First-principles data

At the DFT-r2SCAN level, LiMo4Nd2O16Rb in C2/c shows a field gradient Vzz (Rb) of -6.03 ×10²¹ V/m², a field gradient's asymmetry (Rb) of 0.64, a quadrupole coupling size (Rb) of 19.5 MHz, a highest NQR line (Rb) of 10.4 MHz, a field gradient Vzz (Li) of 0.154 ×10²¹ V/m² and a field gradient's asymmetry (Li) of 0.41. At the r2SCAN+rVV10 level, barium cadmium neptunium sulfide (Ba2CdNpS5) in Cmc2_1 shows a field gradient Vzz (Cd) of 16.2 ×10²¹ V/m² and a field gradient's asymmetry (Cd) of 0.50. At the DFT-r2SCAN level, TaNbVW in Pmmm shows a field gradient Vzz (W) of 5.87 ×10²¹ V/m² and a field gradient's asymmetry (W) of 0.17. According to DFT-r2SCAN, Y2Sc2C2N in C2/m has a field gradient Vzz (C) of 1.36 ×10²¹ V/m², a field gradient's asymmetry (C) of 0.13, a field gradient Vzz (N) of -2.22 ×10²¹ V/m², a field gradient's asymmetry (N) of 0.21, a quadrupole coupling size (N) of 1.10 MHz and a highest NQR line (N) of 0.881 MHz. According to DFT-r2SCAN, the Ni-Cu compound NiCu3 in Pm-3m has a field gradient Vzz (Ni) of 0.00 ×10²¹ V/m², a field gradient Vzz (Cu) of 1.54 ×10²¹ V/m², a field gradient's asymmetry (Cu) of 0.00, a quadrupole coupling size (Cu) of 8.21 MHz and a highest NQR line (Cu) of 4.11 MHz. At the DFT-r2SCAN level, the Sc-Rh-Al compound Sc5RhAl4 in P4/mmm shows a field gradient Vzz (Rh) of -4.25 ×10²¹ V/m² and a field gradient's asymmetry (Rh) of 0.00. According to DFT-r2SCAN, Ni2ZnAs in P21/c has a field gradient Vzz (Zn) of 4.23 ×10²¹ V/m², a field gradient's asymmetry (Zn) of 0.28, a quadrupole coupling size (Zn) of 12.5 MHz, a highest NQR line (Zn) of 3.69 MHz, a field gradient Vzz (As) of 8.56 ×10²¹ V/m² and a field gradient's asymmetry (As) of 0.85. At the r2SCAN+U level, MnO7P2 in P2_1/c shows a field gradient Vzz (Mn) of -0.82 ×10²¹ V/m², a field gradient's asymmetry (Mn) of 0.97, a quadrupole coupling size (Mn) of 6.54 MHz and a highest NQR line (Mn) of 1.74 MHz. At the r2SCAN+U level, Cs4CdNi3F12 in R-3m shows a field gradient Vzz (Cd) of 2.08 ×10²¹ V/m² and a field gradient's asymmetry (Cd) of 0.01. According to DFT-r2SCAN, the Sr-La-Ni compound SrLaNi4 in F-43m has a field gradient Vzz (Sr) of 0.00 ×10²¹ V/m², a field gradient Vzz (La) of 0.00 ×10²¹ V/m², a field gradient Vzz (Ni) of -2.85 ×10²¹ V/m², a field gradient's asymmetry (Ni) of 0.00, a quadrupole coupling size (Ni) of 11.2 MHz and a highest NQR line (Ni) of 5.59 MHz. According to DFT-r2SCAN, the Ti-Mo-Ga compound Ti3MoGa4 in Pmn2_1 has a field gradient Vzz (Mo) of -4.73 ×10²¹ V/m², a field gradient's asymmetry (Mo) of 0.28, a quadrupole coupling size (Mo) of 2.52 MHz and a highest NQR line (Mo) of 0.744 MHz. At the r2SCAN+rVV10 level, Ca(SCN)2·4H2O in P3221 shows a field gradient Vzz (N) of -4.69 ×10²¹ V/m², a field gradient's asymmetry (N) of 0.11, a quadrupole coupling size (N) of 2.32 MHz, a highest NQR line (N) of 1.80 MHz, a field gradient Vzz (S) of 21.8 ×10²¹ V/m² and a field gradient's asymmetry (S) of 0.04. At the r2SCAN+rVV10 level, 3R-MoTe2 in R3m shows a field gradient Vzz (Mo) of -7.06 ×10²¹ V/m², a field gradient's asymmetry (Mo) of 0.00, a quadrupole coupling size (Mo) of 3.76 MHz and a highest NQR line (Mo) of 1.13 MHz. According to r2SCAN+rVV10, AgKSSeTeZr in P2_1/m has a field gradient Vzz (K) of -0.62 ×10²¹ V/m², a field gradient's asymmetry (K) of 0.85, a quadrupole coupling size (K) of 0.898 MHz, a highest NQR line (K) of 0.501 MHz, a field gradient Vzz (Ag) of 2.79 ×10²¹ V/m² and a field gradient's asymmetry (Ag) of 0.75. At the DFT-r2SCAN level, AsGeRh2 in Pmc2_1 shows a field gradient Vzz (Ge) of -8.28 ×10²¹ V/m², a field gradient's asymmetry (Ge) of 0.96, a quadrupole coupling size (Ge) of 39.3 MHz, a highest NQR line (Ge) of 6.02 MHz, a field gradient Vzz (As) of -8.33 ×10²¹ V/m² and a field gradient's asymmetry (As) of 0.90. According to DFT-r2SCAN, potassium americium oxide (KAmO4) in C2/c has a field gradient Vzz (K) of -1.55 ×10²¹ V/m², a field gradient's asymmetry (K) of 0.53, a quadrupole coupling size (K) of 2.25 MHz and a highest NQR line (K) of 1.18 MHz. At the DFT-r2SCAN level, Cu2Au7Al2 in C2/m shows a field gradient Vzz (Cu) of 1.33 ×10²¹ V/m², a field gradient's asymmetry (Cu) of 0.55, a quadrupole coupling size (Cu) of 7.08 MHz, a highest NQR line (Cu) of 3.71 MHz, a field gradient Vzz (Al) of -1.17 ×10²¹ V/m² and a field gradient's asymmetry (Al) of 0.27. According to DFT-r2SCAN, magnesium zinc nitride (Mg2ZnN2) in I4/mmm has a field gradient Vzz (Mg) of 2.00 ×10²¹ V/m², a field gradient's asymmetry (Mg) of 0.00, a quadrupole coupling size (Mg) of 9.61 MHz, a highest NQR line (Mg) of 2.88 MHz, a field gradient Vzz (Zn) of -22.9 ×10²¹ V/m² and a field gradient's asymmetry (Zn) of 0.00. According to DFT-r2SCAN, NPV3 in Cmcm has a field gradient Vzz (P) of -1.15 ×10²¹ V/m², a field gradient's asymmetry (P) of 0.71, a field gradient Vzz (N) of -1.68 ×10²¹ V/m², a field gradient's asymmetry (N) of 0.39, a quadrupole coupling size (N) of 0.829 MHz and a highest NQR line (N) of 0.703 MHz. At the DFT-r2SCAN level, Sr2PdGa4Ge3 in P-4m2 shows a field gradient Vzz (Sr) of -2.13 ×10²¹ V/m², a field gradient's asymmetry (Sr) of 0.86, a quadrupole coupling size (Sr) of 15.7 MHz, a highest NQR line (Sr) of 2.45 MHz, a field gradient Vzz (Pd) of -5.18 ×10²¹ V/m² and a field gradient's asymmetry (Pd) of 0.00. At the DFT-r2SCAN level, silver bismuth iridium oxide (AgBi2IrO6) in R3 shows a field gradient Vzz (Ag) of 11.3 ×10²¹ V/m² and a field gradient's asymmetry (Ag) of 0.00. According to DFT-r2SCAN, HfTa5Nb4 in P4/mmm has a field gradient Vzz (Hf) of -6.09 ×10²¹ V/m², a field gradient's asymmetry (Hf) of 0.00, a quadrupole coupling size (Hf) of 496 MHz and a highest NQR line (Hf) of 106 MHz. According to r2SCAN+rVV10, C5H13N3O4S in P-1 has a field gradient Vzz (S) of -22.8 ×10²¹ V/m², a field gradient's asymmetry (S) of 0.84, a quadrupole coupling size (S) of 38.2 MHz and a highest NQR line (S) of 21.2 MHz. At the DFT-r2SCAN level, BCaNNi in P4/nmm shows a field gradient Vzz (Ca) of 1.50 ×10²¹ V/m², a field gradient's asymmetry (Ca) of 0.00, a quadrupole coupling size (Ca) of 1.47 MHz, a highest NQR line (Ca) of 0.316 MHz, a field gradient Vzz (Ni) of 4.13 ×10²¹ V/m² and a field gradient's asymmetry (Ni) of 0.00. At the r2SCAN+rVV10 level, C4H6CuN6S2 in P2_1/c shows a field gradient Vzz (Cu) of -3.73 ×10²¹ V/m², a field gradient's asymmetry (Cu) of 0.95, a quadrupole coupling size (Cu) of 19.8 MHz and a highest NQR line (Cu) of 11.3 MHz. According to DFT-r2SCAN, Sc5MgPt4 in P4/mmm has a field gradient Vzz (Mg) of 1.42 ×10²¹ V/m², a field gradient's asymmetry (Mg) of 0.00, a quadrupole coupling size (Mg) of 6.85 MHz and a highest NQR line (Mg) of 2.06 MHz. According to DFT-r2SCAN, the Co-Ni-Ga compound Co4NiGa5 in P4/mmm has a field gradient Vzz (Ni) of -0.62 ×10²¹ V/m², a field gradient's asymmetry (Ni) of 0.44, a quadrupole coupling size (Ni) of 2.44 MHz and a highest NQR line (Ni) of 1.26 MHz. According to DFT-r2SCAN, CCsFO2 in P2_1/m has a field gradient Vzz (Cs) of 4.70 ×10²¹ V/m², a field gradient's asymmetry (Cs) of 0.59, a quadrupole coupling size (Cs) of 0.390 MHz, a highest NQR line (Cs) of 0.080 MHz, a field gradient Vzz (C) of -3.79 ×10²¹ V/m² and a field gradient's asymmetry (C) of 0.12. According to DFT-r2SCAN, SrRhIr in Imma has a field gradient Vzz (Sr) of -1.33 ×10²¹ V/m², a field gradient's asymmetry (Sr) of 0.58, a quadrupole coupling size (Sr) of 9.82 MHz, a highest NQR line (Sr) of 1.59 MHz and a field gradient's asymmetry (Rh) of 0.37. According to DFT-r2SCAN, CeCd(PO4)2 in I-4m2 has a field gradient Vzz (Ce) of -8.95 ×10²¹ V/m², a field gradient's asymmetry (Ce) of 0.00, a field gradient Vzz (Cd) of -1.43 ×10²¹ V/m² and a field gradient's asymmetry (Cd) of 0.00. According to r2SCAN+rVV10, Co2TeSeBr2 in Pmm2 has a field gradient Vzz (Te) of -16.6 ×10²¹ V/m², a field gradient's asymmetry (Te) of 0.83, a field gradient Vzz (Se) of -12.7 ×10²¹ V/m² and a field gradient's asymmetry (Se) of 0.83. According to DFT-r2SCAN, magnesium tantalum oxide (Mg2Ta2O7) in P-1 has a field gradient Vzz (Mg) of 1.86 ×10²¹ V/m², a field gradient's asymmetry (Mg) of 0.75, a quadrupole coupling size (Mg) of 8.95 MHz, a highest NQR line (Mg) of 2.47 MHz, a field gradient Vzz (Ta) of -9.34 ×10²¹ V/m² and a field gradient's asymmetry (Ta) of 0.86.